Computed values

With r²SCAN, we obtain for Zr5InGa2 (I4/mcm) a plasma frequency of 2.32 eV, a rms Fermi velocity of 2.61 ×10⁵ m/s, a resistivity times mean free path of 26.3 ×10⁻¹⁶ Ω m², a lowest plasma frequency of 2.20 eV, a highest plasma frequency of 2.38 eV and a resistivity times mean free path along best axis of 25.5 ×10⁻¹⁶ Ω m².